Simulation summary

Calculations on silicon hopping between interstitial positions in zinc-blende BN (q = 0) with CCSD(T) embedded in RPA+ (remark: At the highest saddle the closed shell isn't the lowest electronic state; r2SCAN's value in the smaller cell, where this and the later corrections are taken, differs from the larger cell's by 0.22 eV; this method missed its lab check) yield a migration barrier in all three dimensions of 6.12 eV.
Calculations on Ta migration by the interstitial mechanism in Si in Fd-3m (diamond-cubic, charge +1, unpaired electrons: 2) with HSE yield an energy barrier for three-dimensional migration of 2.32 eV.
Calculations on calcium hopping between interstitial positions in bixbyite In2O3 (q = +2) with CCSD(T) embedded in RPA+ (remark: this method missed its lab check) yield a migration barrier in all three dimensions of 1.45 eV.
With CCSD(T) embedded in RPA+, we obtain for chlorine hopping between interstitial positions in ordered zinc-blende InGaAs2 (q = +1) (remark: The program warned of gap_may_close; not checked against measurements) a hopping barrier within the (0 0 1) plane of 1.20 eV.
Calculations on titanium hopping between interstitial positions in zinc-blende ZnSe (q = +1, unpaired electrons: 3) with r²SCAN (remark: The search reached its limit of time before it had tried every likely hop, so a lower path is likelier than usual; If the spin changes on the way, to 1 unpaired electrons, the barrier in r2SCAN could be as low as 1.28 eV; this method missed its lab check) yield a migration barrier in all three dimensions of 1.47 eV.
With RPA+ on r2SCAN's orbitals, we obtain for V migration by the interstitial mechanism in SiO2 (α-quartz, charge +2, unpaired electrons: 3) (remark: this method missed its lab check) a migration energy along the [0 0 1] direction of 0.43 eV.
With CCSD(T) embedded in RPA+, we obtain for hydrogen hopping between interstitial positions in zinc-blende CdTe (q = +1) (remark: this method missed its lab check) a migration barrier in all three dimensions of 0.71 eV.
With r²SCAN, we obtain for carbon hopping between interstitial positions in fcc Ni an energy barrier for three-dimensional migration of 1.62 eV.
Calculations on Hf migration by the vacancy mechanism in Al2O3 (corundum, on Al's site, paired with a vacancy of Al, charge -2) with RPA+ on r2SCAN's orbitals (remark: this method missed its lab check) yield a hopping barrier within the (0 0 1) plane of 2.61 eV.
Calculations on Ru migration by the interstitial mechanism in GaAs in F-43m (zinc-blende, charge 0, unpaired electrons: 2) with r²SCAN (remark: The search reached its limit of time before it had tried every likely hop, so a lower path is likelier than usual) yield an energy barrier for three-dimensional migration of 0.88 eV.
With RPA+ on r2SCAN's orbitals, we obtain for calcium vacancy migration in fluorite-type CaF2 (q = -2) (remark: not checked against measurements) an E_mig for a single NN jump of 3.85 Å of 2.31 eV.
Calculations on nickel hopping between interstitial positions in β-Ga2O3 (q = +2, unpaired electrons: 2) with r²SCAN (remark: this method missed its lab check) yield a migration energy along the [0 1 0] direction of 0.47 eV.
Calculations on palladium hopping between interstitial positions in zinc-blende InP (q = 0) with HSE yield an energy barrier for three-dimensional migration of 0.58 eV.
With RPA+ on HSE06's orbitals, we obtain for B migration by the interstitial mechanism in SnO2 (rutile, charge +3) (remark: this method missed its lab check) a migration energy along the [0 0 1] direction of 1.02 eV.
With r2SCAN on a learned potential's paths, we obtain for nitrogen vacancy migration in η-Ta2N3 in #62 (path: the easiest) a diffusion energy barrier of 1.74 eV.
Calculations on manganese hopping between interstitial positions in β-Si3N4 (q = 0, unpaired electrons: 3) with HSE yield a migration energy along [0 0 1] of 0.34 eV.